| Formula | Space group | Case | Functional | Remark | Result |
|---|---|---|---|---|---|
| monoclinic Hf7TaC6N2 | #8 | neutral point defect V_Hf (site 7 of 7), 48-atom cell | HISS | - | electronic DOS in a window of about ±0.4 eV centered on the Fermi energy 0.114 states/eV per atom |
| tetragonal CrPtPd6 | #123 | point defect Ga_Pt, 1 in 4 | hybrid DFT (HSE06) | - | electronic DOS in a window of about ±0.4 eV centered on the Fermi energy 0.630 states/eV per atom; spin polarization around the Fermi energy 49.86 %; maximum atom-resolved spin moment 3.705 Bohr magnetons |
| monoclinic Cd2Ta3O8 | #12 | - | DFT (LDA) | - | electronic DOS in a window of about ±0.4 eV centered on the Fermi energy 0.320 states/eV per atom |
| rhombohedral Sn3Cd4S3Se4 | #160 | - | DFT (PBEsol) | - | electronic DOS in a window of about ±0.4 eV centered on the Fermi energy 0.107 states/eV per atom |
| orthorhombic BaAg2ZnGe | #44 | - | DFT (PBEsol) | - | electronic DOS in a window of about ±0.4 eV centered on the Fermi energy 0.370 states/eV per atom |
| B2 PtAl | #221 | - | vdW-DF3-opt2 | - | electronic DOS in a window of about ±0.4 eV centered on the Fermi energy 0.334 states/eV per atom |
| monoclinic In2Sb2SeTe5 | #8 | - | rVV10 | doubtful: the average over energy may be far from the value at the Fermi level itself, and can even change the other way | electronic DOS in a window of about ±0.4 eV centered on the Fermi energy 0.276 states/eV per atom |
| tetragonal MoWIr2Rh6Ni6 | #121 | - | hybrid DFT (HSE06) | doubtful: the cell isn't fully relaxed | electronic DOS in a window of about ±0.4 eV centered on the Fermi energy 0.505 states/eV per atom; spin polarization around the Fermi energy -37.29 %; maximum atom-resolved spin moment 1.087 Bohr magnetons; enthalpy of mixing ΔH_mix from the P-4m2 end members MoIrRh3Ni3 and WIrRh3Ni3 -62.02 meV atom⁻¹ |
| monoclinic La3AuAl3 | #12 | neutral point defect V_La (next to 5 Al, 4 Au and 2 La), 42-atom cell | hybrid DFT (HSE06) | - | electronic DOS in a window of about ±0.4 eV centered on the Fermi energy 0.541 states/eV per atom |
| monoclinic Zr4BN2 | #11 | neutral point defect V_N, 28-atom cell | DFT (PBEsol) | doubtful: it relaxed to a cell whose proportions differ from the given one's by over 8% | electronic DOS in a window of about ±0.4 eV centered on the Fermi energy 0.490 states/eV per atom |
| rhombohedral Sc2Rh4ZnSn | #166 | point defect Al_Zn, 1 in 4 | HSE03 | - | electronic DOS in a window of about ±0.4 eV centered on the Fermi energy 0.328 states/eV per atom |
| tetragonal Ag2CuSnS4 | #82 | - | BEEF-vdW | - | electronic DOS in a window of about ±0.4 eV centered on the Fermi energy 0.629 states/eV per atom |
| orthorhombic NbVN2 | #25 | 1 + 1 superlattice | rev-vdW-DF2 | - | electronic DOS in a window of about ±0.4 eV centered on the Fermi energy 0.192 states/eV per atom |
| trigonal NbMn3Ga2C2 | #156 | no spin | DFT (PBEsol) | - | electronic DOS in a window of about ±0.4 eV centered on the Fermi energy 1.028 states/eV per atom; energy difference ΔE with respect to the ferromagnetically initialised state 118.7 meV per Mn atom |
| trigonal Ti2CoNi2Si4 | #156 | - | r2SCAN+rVV10 | - | electronic DOS in a window of about ±0.4 eV centered on the Fermi energy 0.314 states/eV per atom |
| Ti2Pt2NiCuAl2 | P-4m2 | Mn substituting for Cu, 1 in 4 | DFT (PBEsol) | - | electronic DOS in a window of about ±0.4 eV centered on the Fermi energy 0.587 states/eV per atom |
| trigonal NiCuP2 | #164 | - | DFT (PBEsol) | - | electronic DOS in a window of about ±0.4 eV centered on the Fermi energy 0.354 states/eV per atom |
| CSi11 | P3m1 | - | HLE17 | - | electronic DOS in a window of about ±0.4 eV centered on the Fermi energy 0.034 states/eV per atom |
| L12 Ni3Ge | - | point defect Sb_Ni, 8.33% Sb | DFT (PBEsol) | - | electronic DOS in a window of about ±0.4 eV centered on the Fermi energy 0.709 states/eV per atom |
| triclinic MnVSn2Se8 | #2 | - | rev-vdW-DF2 | not the ground state | electronic DOS in a window of about ±0.4 eV centered on the Fermi energy 0.563 states/eV per atom; spin polarization around the Fermi energy 37.30 %; maximum atom-resolved spin moment 3.010 Bohr magnetons |
| orthorhombic Zn3In2Ge3N8 | #35 | point defect O_N (next to 1 In and 3 Zn), 1 in 16 | HSEsol | - | electronic DOS in a window of about ±0.4 eV centered on the Fermi energy 0.069 states/eV per atom |
| tetragonal MgCu2SnSe4 | #111 | - | DFT (PBEsol) | - | electronic DOS in a window of about ±0.4 eV centered on the Fermi energy 0.233 states/eV per atom |
| monoclinic Ti6TeS | #12 | 2 + 2 superlattice | DFT (LDA) | - | electronic DOS in a window of about ±0.4 eV centered on the Fermi energy 0.942 states/eV per atom |
| Zn2SbNi3O8 | R-3m | - | optPBE-vdW | not the ground state | electronic DOS in a window of about ±0.4 eV centered on the Fermi energy 0.228 states/eV per atom; spin polarization around the Fermi energy 88.82 %; maximum atom-resolved spin moment 1.298 Bohr magnetons |